First-principles data

Calculations on LaNi2Al2 (space group I4/mmm, #139) with r2SCAN yield a conventional cell volume of 180.0 Å³ and a number of formula units Z of 2.